First-principles data

r2SCAN predicts that the 119Sn Mössbauer parameters of monoclinic Cu3SnBr2F6 (C2/m) has a chemical isomer shift of tin relative to SnO2 or CaSnO3 of -0.16 mm/s, a tin quadrupole splitting Δ of 1.00 mm/s, an electric field gradient Vzz at Sn of -12.0 ×10²¹ V/m² and an electric field gradient asymmetry η at the tin nucleus of 0.06.